Computed values

Task: estimate the DFT (r2SCAN) result for YScAg6 in C2/m.
Answer: reflectivity at 450 nm 42 %, reflectivity at 550 nm 50 %, reflectivity at 633 nm 56 % and reflectivity at 650 nm 57 %

Q: What does DFT (r2SCAN) give for glassy Nb–Ge (70 at.% Nb and 30 at.% Ge) (remark: a learned potential made the glass; this method failed its lab check)?
A: The thermal conductivity at 600 K is 9.36 W/mK.

Q: What does DFT (r2SCAN) give for CoNiP in F-43m?
A: The formation enthalpy is -0.5 eV per atom.

Q: What does DFT (r2SCAN) give for ZrRu6Ga5 in Cmmm, no. 65?
A: The magnetic moment per atom is 0.0 μB per atom.